Computed values

r²SCAN gives Cu2ZnO4 (I4_1/a, #88) a phonon entropy at 50 K of 7.0 J/(mol K), a phonon entropy at 100 K of 30.8 J/(mol K), a phonon entropy at 200 K of 86.1 J/(mol K), a phonon entropy at 298 K of 133.7 J/(mol K), a phonon entropy at 600 K of 238.0 J/(mol K) and a phonon entropy at 1000 K of 323.4 J/(mol K).
r²SCAN gives Nb5Rh4Ir (P4/mmm, #123) an E_hull of 37 meV/atom, an E_coh per atom of 6.59 eV per atom, a total DOS at the Fermi energy of 0.80 per eV per atom, a γ_band of 18.7 mJ/(mol K²), a calculated density of 11.32 g cm⁻³ and a formation enthalpy with spin-orbit coupling of -0.479 eV per atom.
r²SCAN predicts that In6Sn (R-3, #148) has an E_coh per atom of 2.50 eV per atom, a total DOS at the Fermi energy of 0.43 per eV per atom, a γ_band of 7.07 mJ/(mol K²), a calculated density of 7.12 g cm⁻³ and a formation enthalpy with spin-orbit coupling of 0.020 eV per atom.
r²SCAN gives Ni5CuGe3 (P6_3/mcm, #193) an E_hull of 42 meV/atom, an E_coh per atom of 4.51 eV per atom, a total DOS at the Fermi energy of 0.44 per eV per atom, a γ_band of 9.27 mJ/(mol K²) and a calculated density of 9.08 g cm⁻³.
r²SCAN predicts that Ta3V8Au (P3m1, #156) has an E_hull of 82 meV/atom, an E_coh per atom of 5.44 eV per atom, a total DOS at the Fermi energy of 0.90 per eV per atom, a γ_band of 25.3 mJ/(mol K²), a calculated density of 10.71 g cm⁻³ and a formation enthalpy with spin-orbit coupling of -0.064 eV per atom.
r²SCAN gives rock-salt TiN (Fm-3m) a phonon entropy at 50 K of 0.4 J/(mol K), a phonon entropy at 100 K of 4.4 J/(mol K), a phonon entropy at 200 K of 17.4 J/(mol K), a phonon entropy at 298 K of 30.4 J/(mol K), a phonon entropy at 600 K of 59.8 J/(mol K) and a phonon entropy at 1000 K of 83.8 J/(mol K). Experimentally, TiN (Fm-3m) has a standard entropy of 7.24 cal/(mol K) (NaCl type, 298 K).
r²SCAN+rVV10 predicts that Cu2SiTe3 (Imm2, #44) has an E_hull of 24 meV/atom, an E_coh per atom of 3.52 eV per atom, a total DOS at the Fermi energy of 0.12 per eV per atom, a γ_band of 1.68 mJ/(mol K²), a calculated density of 5.81 g cm⁻³ and a formation enthalpy with spin-orbit coupling of -0.080 eV per atom. As measured, Cu2SiTe3 (cubic or tetragonal) has a density of 5.47 g/cm³ (300 K).
PBEsol+DMFT predicts that Hf2Ru6C (Fm-3m, #225) has a Sommerfeld parameter γ of 17.856 mJ/(mol K²).
PBEsol+DMFT gives RhCo3Ni2 (Pm, #6) a Sommerfeld parameter γ of 117.96 mJ/(mol K²).
PBEsol+DMFT predicts that Ru6CoRh (Pm-3, #200) has a Sommerfeld parameter γ of 24.792 mJ/(mol K²).
r²SCAN predicts that Zr2VMn3 (P6_3/mmc, #194) has an E_hull of 5 meV/atom, an E_coh per atom of 4.45 eV per atom, a total DOS at the Fermi energy of 0.70 per eV per atom, a γ_band of 9.96 mJ/(mol K²) and a calculated density of 6.65 g cm⁻³.
r²SCAN gives Sc7Mg5 (Cm, #8) an E_hull of 37 meV/atom, an E_coh per atom of 3.06 eV per atom, a total DOS at the Fermi energy of 0.75 per eV per atom, a γ_band of 21.2 mJ/(mol K²) and a calculated density of 2.51 g cm⁻³.
r²SCAN+rVV10 gives non-crystalline Al13.9Si13.2Y11.6O54.5N6.7 (remark: a learned potential made the glass) a vibrational entropy S_vib at room temperature of 1.88 k_B per atom and a zero-point energy of 87.8 meV/atom.
r²SCAN predicts that Rh2CdIn (Fm-3m) has an E_hull of 0.0 meV/atom, an E_coh per atom of 3.97 eV per atom, a total DOS at the Fermi energy of 0.37 per eV per atom, a γ_band of 3.48 mJ/(mol K²) and a calculated density of 11.04 g cm⁻³.
r²SCAN gives BaNb5O13 (Pbcm, #57) an E_hull of 2 meV/atom, an E_coh per atom of 6.73 eV per atom, a total DOS at the Fermi energy of 0.12 per eV per atom, a γ_band of 5.3 mJ/(mol K²) and a calculated density of 5.23 g cm⁻³.
r²SCAN predicts that Sc2Pt (P-62m, #189) has an E_hull of 55 meV/atom, an E_coh per atom of 5.57 eV per atom, a total DOS at the Fermi energy of 1.04 per eV per atom, a γ_band of 7.38 mJ/(mol K²), a calculated density of 7.72 g cm⁻³ and a formation enthalpy with spin-orbit coupling of -0.994 eV per atom.